Compound  Space group  Functional  Result
C11H12Cl4CuN2  No. 15  r2SCAN+rVV10  saturation magnetization 0.034 T
Na2TlVBr6 (sodium thallium vanadium bromide)  No. 1  r2SCAN+U+rVV10  saturation magnetization 0.078 T
NbMnRh2  P4/mmm  r²SCAN  saturation magnetization 0.76 T; spin polarization at the Fermi level -81 %
Na3Tl3VCl8 (sodium thallium vanadium chloride)  No. 166  r2SCAN+U+rVV10  saturation magnetization 0.086 T
intermetallic Y7Rh2Pd2  No. 44  r²SCAN  saturation magnetization 0.036 T; spin polarization at the Fermi level 10 %
Fe7InN2  Fm-3m  r²SCAN  saturation magnetization 1.80 T; spin polarization at the Fermi level -79 %
Fe7Si2O12  No. 15  r2SCAN+U  saturation magnetization 1.08 T
Fr2NpF6 (francium neptunium fluoride)  No. 164  r2SCAN+U  saturation magnetization 0.18 T
intermetallic Eu2Pd2In  No. 15  r²SCAN  saturation magnetization 1.37 T; spin polarization at the Fermi level 53 %
Ra2Pu2O7  Imma  r2SCAN+U  saturation magnetization 0.36 T
intermetallic CoNi3Pt12  No. 123  r²SCAN  saturation magnetization 0.41 T
RbLiPuS3 (rubidium lithium plutonium sulfide)  No. 11  r2SCAN+rVV10  saturation magnetization 0.30 T
K3NpBr6 (potassium neptunium bromide)  No. 14  r2SCAN+rVV10  saturation magnetization 0.13 T
Y4CuTe (yttrium copper telluride)  No. 62  r²SCAN  saturation magnetization 0.13 T; spin polarization at the Fermi level 1 %
Na3Tl3PuI8 (sodium thallium plutonium iodide)  No. 166  r2SCAN+U  saturation magnetization 0.11 T
Co14NiGe  Amm2  r²SCAN  saturation magnetization 1.67 T; spin polarization at the Fermi level -53 %